First-principles data

intermetallic Mg12Ga6Al (R-3, #148) by r2SCAN → volume-normalised absorption cross-section of a small spherical particle in water over 400–700 nm 5.3 μm²/μm³, volume-normalised absorption cross-section of a small spherical particle in water over 700–1350 nm 1.5 μm²/μm³
intermetallic PdSn3 (Cmcm, #63) by r2SCAN → volume-normalised absorption cross-section of a small spherical particle in water over 400–700 nm 10 μm²/μm³, volume-normalised absorption cross-section of a small spherical particle in water over 700–1350 nm 2.6 μm²/μm³
Ta2Cr3Si (R-3m) by r2SCAN → volume-normalised absorption cross-section of a small spherical particle in water over 400–700 nm 11 μm²/μm³, volume-normalised absorption cross-section of a small spherical particle in water over 700–1350 nm 3.2 μm²/μm³
intermetallic Y2TiPt2In3 (Amm2, #38) by r2SCAN → volume-normalised absorption cross-section of a small spherical particle in water over 400–700 nm 15 μm²/μm³, volume-normalised absorption cross-section of a small spherical particle in water over 700–1350 nm 3.9 μm²/μm³
intermetallic LaZrZn4 (P6/mmm, #191) by r2SCAN → volume-normalised absorption cross-section of a small spherical particle in water over 400–700 nm 18 μm²/μm³, volume-normalised absorption cross-section of a small spherical particle in water over 700–1350 nm 6.8 μm²/μm³
SrRh3B2 (strontium rhodium boride) (P6/mmm, #191) by r2SCAN → volume-normalised absorption cross-section of a small spherical particle in water over 400–700 nm 18 μm²/μm³, volume-normalised absorption cross-section of a small spherical particle in water over 700–1350 nm 5.6 μm²/μm³
BaBiO3 (barium bismuth oxide) (R-3, #148) by r2SCAN → volume-normalised absorption cross-section of a small spherical particle in water over 400–700 nm 3.0 μm²/μm³, volume-normalised absorption cross-section of a small spherical particle in water over 700–1350 nm 9.3 μm²/μm³
intermetallic La2NiSn3 (Pmm2, #25) by r2SCAN → volume-normalised absorption cross-section of a small spherical particle in water over 400–700 nm 16 μm²/μm³, volume-normalised absorption cross-section of a small spherical particle in water over 700–1350 nm 5.3 μm²/μm³
MgWB4 (P6/mmm) by r2SCAN → volume-normalised absorption cross-section of a small spherical particle in water over 400–700 nm 16 μm²/μm³, volume-normalised absorption cross-section of a small spherical particle in water over 700–1350 nm 4.9 μm²/μm³
ordered W0.5Mo0.5Te0.5Se0.5S (P3m1, #156) by r2SCAN+rVV10 → volume-normalised absorption cross-section of a small spherical particle in water over 400–700 nm 5.3 μm²/μm³, volume-normalised absorption cross-section of a small spherical particle in water over 700–1350 nm 0.99 μm²/μm³
LaMg6Zn4 (P-6m2) by r2SCAN → volume-normalised absorption cross-section of a small spherical particle in water over 400–700 nm 12 μm²/μm³, volume-normalised absorption cross-section of a small spherical particle in water over 700–1350 nm 3.5 μm²/μm³
Sc3RuIn3Ge2 (P-62m) by r2SCAN → volume-normalised absorption cross-section of a small spherical particle in water over 400–700 nm 8.8 μm²/μm³, volume-normalised absorption cross-section of a small spherical particle in water over 700–1350 nm 3.8 μm²/μm³